First-principles data

| compound | symmetry | theory | cohesive energy [eV/atom] | density [g/cm³] |
|---|---|---|---|---|
| Ag9O2F14 | #1 | r²SCAN+rVV10 | 3.01 | 6.16 |